First-principles data

formula  symmetry  system  functional  result
monoclinic ordered Cs0.4Li0.6At  C2/m, no. 12  ε_biax = +2.4% in the (100) plane  DFT-PBEsol  softest optical mode frequency at q = 0 (negative if unstable) 21.25 cm⁻¹
double perovskite strontium magnesium tungstate  I4/m, no. 87  conduction-band electrons  r2SCAN with spin–orbit coupling  S (300 K, doping 1e+18 cm⁻³) -683 μV/K; S (300 K, doping 1e+19 cm⁻³) -485 μV/K; S (300 K, doping 1e+20 cm⁻³) -292 μV/K; S (300 K, doping 1e+21 cm⁻³) -124 μV/K
tetragonal PdPt6In  P4/mmm, no. 123  -  DFT-r2SCAN  ε1 at 633 nm -15; imaginary part of the dielectric function at 633 nm 21
monoclinic palladium disulfide  C2/m, no. 12  -  HSE06 with spin–orbit coupling  intrinsic σ/τ at 600 K 0.0034 ×10¹⁸ per Ω m s; intrinsic σ/τ at 900 K 0.091 ×10¹⁸ per Ω m s
orthorhombic YInTe2  Pmmn, no. 59  -  r2SCAN+rVV10 shifted to the HSE06 gap  theoretical absorption onset relative to the band gap 0.96 eV; direct optical absorption onset E_onset at 10 μm⁻¹ 2.05 eV; α_direct at λ = 589 nm 14 per μm; ideal solar cell efficiency η (thickness L = 0.5 μm, direct absorption) 3.1 %
FeF4  P212121  -  r2SCAN+U  C44 30.0 GPa; C55 32.4 GPa; C66 28.8 GPa
ScAlTiO5  Amm2  -  DFT-HSE06  theoretical minimum direct energy gap 4.75 eV
CuAgCdSnS4  I-4  -  DFT-PBEsol  atomic volume 22.2 Å^3/atom